[PBEsol+DMFT] Nb₂FeCo₂ (space group Immm, No. 71): Sommerfeld coefficient = 38.195 mJ/(mol K²)
[r2SCAN+rVV10] Ca₃MgSc₃Te₈ (space group R3̄m, No. 166): hull distance = 63 meV per atom, E_coh = 4.27 eV per atom, electronic density of states at the Fermi level N(EF) = 0.28 per eV per atom, Sommerfeld parameter γ from the bare DOS at EF = 10.1 mJ/(mol K²), ρ_calc = 4.85 g/cc, formation energy per atom including spin-orbit coupling = -1.515 eV per atom
[r²SCAN] Ti₃Fe₂Cu (space group P4/mmm, No. 123): hull distance = 27 meV per atom, E_coh = 4.72 eV per atom, electronic density of states at the Fermi level N(EF) = 0.77 per eV per atom, Sommerfeld parameter γ from the bare DOS at EF = 10.86 mJ/(mol K²), ρ_calc = 6.45 g/cc
[r2SCAN+rVV10] CdInSbS (space group R3m, No. 160): hull distance = 70 meV per atom, E_coh = 2.89 eV per atom, electronic density of states at the Fermi level N(EF) = 0.007 per eV per atom, Sommerfeld parameter γ from the bare DOS at EF = 0.072 mJ/(mol K²), ρ_calc = 5.28 g/cc, formation energy per atom including spin-orbit coupling = -0.423 eV per atom
[ab initio molecular dynamics (r2SCAN, at a learned potential's melting point)] Zr₂TcIn (space group P4/mmm, No. 123): enthalpy of fusion from ab initio molecular dynamics = 137.2 kJ/mol, solid-to-liquid volumetric change at the melting point = 6.1 %, V_solid at the calculated melting point Tm (ab initio MD) = 21.47 Å³/atom, density ρ in the molten state at the predicted melting temperature (ab initio MD) = 7.21 g/cc, atom-averaged self-diffusivity of the melt at the predicted melting point from first-principles molecular dynamics = 1.5 10⁻⁵ cm²/s, liquid-phase Fermi-level DOS from first-principles molecular dynamics at the computed melting point = 0.91 per eV and atom
[r2SCAN+rVV10] BiInS3 (space group Pnma): vibrational contribution to the entropy at 50 K = 26.0 J/(mol K), vibrational contribution to the entropy at 100 K = 65.0 J/(mol K), vibrational contribution to the entropy at 200 K = 129.0 J/(mol K), vibrational contribution to the entropy at 298 K = 173.5 J/(mol K), vibrational contribution to the entropy at 600 K = 257.5 J/(mol K), vibrational contribution to the entropy at 1000 K = 320.5 J/(mol K)
[r²SCAN] Y₂Pd₃AuGa₄ (space group P4̄m2, No. 115): hull distance = 49 meV per atom, E_coh = 4.32 eV per atom, electronic density of states at the Fermi level N(EF) = 0.54 per eV per atom, Sommerfeld parameter γ from the bare DOS at EF = 12.8 mJ/(mol K²), ρ_calc = 8.67 g/cc, formation energy per atom including spin-orbit coupling = -0.794 eV per atom
[r²SCAN] CsCl-type LuHg (space group Pm-3m): hull distance = 0.0 meV per atom, E_coh = 2.91 eV per atom, electronic density of states at the Fermi level N(EF) = 0.52 per eV per atom, Sommerfeld parameter γ from the bare DOS at EF = 2.46 mJ/(mol K²), ρ_calc = 13.17 g/cc, formation energy per atom including spin-orbit coupling = -0.585 eV per atom
[r²SCAN] Li2CaAl2Ge2 (space group R-3m): hull distance = 17 meV per atom, E_coh = 3.33 eV per atom, electronic density of states at the Fermi level N(EF) = 0.12 per eV per atom, Sommerfeld parameter γ from the bare DOS at EF = 2.03 mJ/(mol K²), ρ_calc = 3.26 g/cc
[r²SCAN] KClF₆ (space group R3̄, No. 148): vibrational contribution to the entropy at 50 K = 32.8 J/(mol K), vibrational contribution to the entropy at 100 K = 85.6 J/(mol K), vibrational contribution to the entropy at 200 K = 173.6 J/(mol K), vibrational contribution to the entropy at 298 K = 237.6 J/(mol K), vibrational contribution to the entropy at 600 K = 365.6 J/(mol K), vibrational contribution to the entropy at 1000 K = 464.8 J/(mol K)
[r²SCAN] BaSr₃Au₄ (space group Im3̄m, No. 229): hull distance = 58 meV per atom, E_coh = 3.39 eV per atom, electronic density of states at the Fermi level N(EF) = 0.69 per eV per atom, Sommerfeld parameter γ from the bare DOS at EF = 12.96 mJ/(mol K²), ρ_calc = 8.62 g/cc, formation energy per atom including spin-orbit coupling = -0.744 eV per atom
[r²SCAN] CdGaON (space group Pca21): heat capacity at constant volume (50 K) = 17.2 J/(mol K), heat capacity at constant volume (100 K) = 36.8 J/(mol K), heat capacity at constant volume (200 K) = 63.2 J/(mol K), heat capacity at constant volume (298 K) = 77.6 J/(mol K), heat capacity at constant volume (600 K) = 92.8 J/(mol K), heat capacity at constant volume (1000 K) = 97.2 J/(mol K)
[r²SCAN] Li₃CaFeN₃ (space group R3̄, No. 148): hull distance = 0.0 meV per atom, E_coh = 3.88 eV per atom, electronic density of states at the Fermi level N(EF) = 0.21 per eV per atom, Sommerfeld parameter γ from the bare DOS at EF = 3.92 mJ/(mol K²), ρ_calc = 3.04 g/cc
[r²SCAN] Sr₂PdAu₃Ga₄ (space group P4̄m2, No. 115): hull distance = 2 meV per atom, E_coh = 3.61 eV per atom, electronic density of states at the Fermi level N(EF) = 0.46 per eV per atom, Sommerfeld parameter γ from the bare DOS at EF = 10.7 mJ/(mol K²), ρ_calc = 9.09 g/cc, formation energy per atom including spin-orbit coupling = -0.690 eV per atom
[r²SCAN] Ho₅In₃ (space group I4/mcm, No. 140): hull distance = 0.0 meV per atom, electronic density of states at the Fermi level N(EF) = 0.68 per eV per atom, Sommerfeld parameter γ from the bare DOS at EF = 12.72 mJ/(mol K²), ρ_calc = 8.83 g/cc
[r²SCAN] Y₂CoOs₃ (space group R3̄m, No. 166): hull distance = 13 meV per atom, E_coh = 6.50 eV per atom, electronic density of states at the Fermi level N(EF) = 0.68 per eV per atom, Sommerfeld parameter γ from the bare DOS at EF = 9.66 mJ/(mol K²), ρ_calc = 12.89 g/cc, formation energy per atom including spin-orbit coupling = -0.297 eV per atom
[PBEsol+DMFT] FeN₄ (space group P1̄, No. 2), -1% isotropic strain within the (001) plane: Sommerfeld coefficient = 5.265 mJ/(mol K²)
[r²SCAN] Cr₄Mn₃ (space group I4/mmm, No. 139): hull distance = 25 meV per atom, E_coh = 3.35 eV per atom, electronic density of states at the Fermi level N(EF) = 0.40 per eV per atom, Sommerfeld parameter γ from the bare DOS at EF = 6.65 mJ/(mol K²), ρ_calc = 6.30 g/cc
[r²SCAN] Sr2RhIrO6 (space group C2/m): hull distance = 26 meV per atom, E_coh = 5.15 eV per atom, electronic density of states at the Fermi level N(EF) = 0.09 per eV per atom, Sommerfeld parameter γ from the bare DOS at EF = 2.2 mJ/(mol K²), ρ_calc = 7.67 g/cc
[r²SCAN] ScAuSn (space group P6₃mc, No. 186): hull distance = 95 meV per atom, E_coh = 4.33 eV per atom, electronic density of states at the Fermi level N(EF) = 0.15 per eV per atom, Sommerfeld parameter γ from the bare DOS at EF = 1.08 mJ/(mol K²), ρ_calc = 9.30 g/cc, formation energy per atom including spin-orbit coupling = -0.780 eV per atom
[r2SCAN+rVV10] amorphous Hf73Lu16Al11 oxide (remark: a learned potential made the glass): S_vib(300 K) = 2.44 k_B per atom, zero-point energy per atom = 68.3 meV per atom
[r2SCAN+rVV10] CaY2P (space group R-3m): hull distance = 68 meV per atom, E_coh = 4.49 eV per atom, electronic density of states at the Fermi level N(EF) = 0.71 per eV per atom, Sommerfeld parameter γ from the bare DOS at EF = 6.64 mJ/(mol K²), ρ_calc = 3.27 g/cc
[r2SCAN+DMFT at 600 K with a fixed double counting] B2 CoAl (space group Pm-3m), double counting: fixed, bands: r2scan, kelvin: 600: relative DMFT spectral weight of the magnetic ions at the poorer gap edge (taken as 0 for no gap or a gap set by a wide band) = 0.00 %, electronic heat capacity coefficient by DMFT = 1.8 mJ/(mol K²)
[PBEsol+DMFT] Co5Ir (space group P4/mmm), -0.5% biaxial strain in the (001) plane: Sommerfeld coefficient = 68.22 mJ/(mol K²)
[r²SCAN] Co₂VSe₄ (space group C2/m, No. 12): hull distance = 40 meV per atom, E_coh = 4.00 eV per atom, electronic density of states at the Fermi level N(EF) = 0.37 per eV per atom, Sommerfeld parameter γ from the bare DOS at EF = 6.09 mJ/(mol K²), ρ_calc = 6.54 g/cc
[PBEsol] MgScIrCu (space group F4̄3m, No. 216): lowest ω_opt(Γ) (< 0 if imaginary) = 113.7 cm-1, directionally averaged linear coefficient of thermal expansion (CTE) at 300 K = 12.41 ×10⁻⁶ K⁻¹, Gruneisen gamma at 300 K = 1.867, Cp at 300 K = 96.36 J/(mol K), absolute entropy at 298.15 K = 135.80 J/(mol K)
[r²SCAN] MgPtF₆ (space group R3̄, No. 148): heat capacity at constant volume (50 K) = 27.2 J/(mol K), heat capacity at constant volume (100 K) = 72.0 J/(mol K), heat capacity at constant volume (200 K) = 130.4 J/(mol K), heat capacity at constant volume (298 K) = 159.2 J/(mol K), heat capacity at constant volume (600 K) = 187.2 J/(mol K), heat capacity at constant volume (1000 K) = 195.2 J/(mol K)
[r²SCAN] Sr₃Au₈Sn₃ (space group Pnnm, No. 58): hull distance = 0.0 meV per atom, E_coh = 3.64 eV per atom, electronic density of states at the Fermi level N(EF) = 0.30 per eV per atom, Sommerfeld parameter γ from the bare DOS at EF = 9.9 mJ/(mol K²), ρ_calc = 11.16 g/cc, formation energy per atom including spin-orbit coupling = -0.597 eV per atom
[r²SCAN] PtSn4 (space group Ccce): heat capacity at constant volume (50 K) = 65.0 J/(mol K), heat capacity at constant volume (100 K) = 103.0 J/(mol K), heat capacity at constant volume (200 K) = 118.5 J/(mol K), heat capacity at constant volume (298 K) = 122.0 J/(mol K), heat capacity at constant volume (600 K) = 124.0 J/(mol K), heat capacity at constant volume (1000 K) = 124.5 J/(mol K)
[r²SCAN] Ti₈RhBi₂ (space group C2/m, No. 12): hull distance = 92 meV per atom, E_coh = 4.54 eV per atom, electronic density of states at the Fermi level N(EF) = 0.73 per eV per atom, Sommerfeld parameter γ from the bare DOS at EF = 18.9 mJ/(mol K²), ρ_calc = 7.58 g/cc, formation energy per atom including spin-orbit coupling = -0.203 eV per atom
[r²SCAN] Ti3Ir2Au (space group P4/mmm): hull distance = 24 meV per atom, E_coh = 6.06 eV per atom, electronic density of states at the Fermi level N(EF) = 0.72 per eV per atom, Sommerfeld parameter γ from the bare DOS at EF = 10.20 mJ/(mol K²), ρ_calc = 12.86 g/cc, formation energy per atom including spin-orbit coupling = -0.781 eV per atom
[PBEsol+DMFT] FeCo₉Ni₂ (space group P3m1, No. 156): Sommerfeld coefficient = 160.3 mJ/(mol K²)